First-principles data

Formula, Space group, Method, Result
orthorhombic Ba2Cu3O5, Cmmm, r2SCAN shifted to the HSE06 gap, long-wavelength index of refraction 2.39; electronic dielectric constant 5.70; n(589 nm) 2.65; Δn (long-wavelength limit) 0.891; refractive-index anisotropy at 589 nm 1.279; lowest photon energy with direct absorption coefficient α_dir ≥ 1 μm⁻¹ 2.97 eV
Na2Nb4O7(SeO3)4, P-1, r2SCAN shifted to the HSE06 gap, long-wavelength index of refraction 1.99; electronic dielectric constant 3.98; n(589 nm) 2.05; Δn (long-wavelength limit) 0.073; refractive-index anisotropy at 589 nm 0.080; Abbe number V_d 23
monoclinic Li4FeHfO6, C2, r2SCAN+U shifted to the HSE06 gap, long-wavelength index of refraction 2.18; electronic dielectric constant 4.77; n(589 nm) 1.83; Δn (long-wavelength limit) 0.206; refractive-index anisotropy at 589 nm 1.387; lowest photon energy with direct absorption coefficient α_dir ≥ 1 μm⁻¹ 1.86 eV
tetragonal K2BeSnSe4, I-4, r2SCAN+rVV10 shifted to the HSE06 gap, long-wavelength index of refraction 2.34; electronic dielectric constant 5.48; n(589 nm) 2.54; Δn (long-wavelength limit) 0.168; refractive-index anisotropy at 589 nm 0.170; lowest photon energy with direct absorption coefficient α_dir ≥ 1 μm⁻¹ 2.72 eV
monoclinic NaHgBrF2, P21/m, r2SCAN+rVV10 shifted to the HSE06 gap, long-wavelength index of refraction 1.78; electronic dielectric constant 3.18; n(589 nm) 1.83; Δn (long-wavelength limit) 0.226; refractive-index anisotropy at 589 nm 0.256; Abbe number V_d 22
monoclinic KEuGe2O6, C2/c, r2SCAN shifted to the HSE06 gap, long-wavelength index of refraction 1.71; electronic dielectric constant 2.92; n(589 nm) 1.74; Δn (long-wavelength limit) 0.032; refractive-index anisotropy at 589 nm 0.037; Abbe number V_d 24
tetragonal CaCdO2, P4/mmm, r2SCAN shifted to the HSE06 gap, long-wavelength index of refraction 2.05; electronic dielectric constant 4.21; n(589 nm) 2.13; Δn (long-wavelength limit) 0.006; refractive-index anisotropy at 589 nm 0.009; lowest photon energy with direct absorption coefficient α_dir ≥ 1 μm⁻¹ 2.84 eV
Y3AsO7, Cmcm, r2SCAN shifted to the HSE06 gap, long-wavelength index of refraction 1.94; electronic dielectric constant 3.77; n(589 nm) 1.97; Δn (long-wavelength limit) 0.009; refractive-index anisotropy at 589 nm 0.010; Abbe number V_d 46